formula, space group, system, functional, remark, E_surf [J/m²]
Zr2AsN(110) slab, No. 123, 7.6 Å film, rev-vdW-DF2, doubtful: it includes the strain energy of another functional's geometry, 0.21